TaNb₂C₃ [P3̄m1, #164] by PBEsol => cell volume V (6 atoms) 65.95 Å³
HfAg₄Zn₅ [P4/mmm, #123] by PET-MAD-S 1.6 (machine-learned potential) => cell volume (Z = 1) 159.6 Å³, volume per atom 15.96 Å³
Sc₂BiO₄Br [P4/mmm, #123] by MACE-MPA-0 (machine-learned potential) => cell volume V 148.9 Å³, number of formula units Z 1
Sr6ZnIn [Cmmm] by r2SCAN => volume of the conventional unit cell (16 atoms) 695.2 Å³
CdB₂SiO₆ [R3̄, #148] by r2SCAN => cell volume V (hexagonal axes, 30 atoms) 273.9 Å³, volume per atom 9.132 Å³
CoPd [P6̄m2, #187] by EAM (force field) => volume of the unit cell (2 atoms) 26.38 Å³
CdYAuGa [F4̄3m, #216] by r2SCAN => volume of the conventional unit cell 328.0 Å³, number of formula units Z 4
NaPrTiO₄ [Pmc2₁, #26] by r2SCAN => unit cell volume (Z = 2) 177.8 Å³
Sc3Mn4Fe14In4Sn14 [Cmmm] by r2SCAN => volume of the unit cell 1356 Å³, number of atoms in the cell 78
Sr₂RuSnO₆ [I4/m, #87] by SevenNet-0 (machine-learned potential) (remark: not the ground state) => cell volume V 265.5 Å³, number of formula units Z 2, volume per atom 13.27 Å³
SnC [P3m1] by PBE => conventional cell volume (10 atoms) 164.4 Å³, volume per atom 16.44 Å³
LaScP [I4/mmm, #139] by vdW-DF-cx => unit cell volume (12 atoms) 276.3 Å³
LaLuNi₄B₄ [C2, #5] by PBE => unit cell volume 251.4 Å³, number of atoms in the cell 20
NbIr2 [I4/mmm] by r2SCAN => cell volume V (Z = 2) 94.81 Å³, volume per atom 15.80 Å³
Ca3SnSe4 [Cmmm] by HSE06 => unit cell volume 427.8 Å³, number of atoms in the cell 16
InAl₅Sb₆ [C222, #21] by PET-OMat-S (machine-learned potential) => volume of the unit cell (Z = 2) 748.4 Å³, volume per atom 31.18 Å³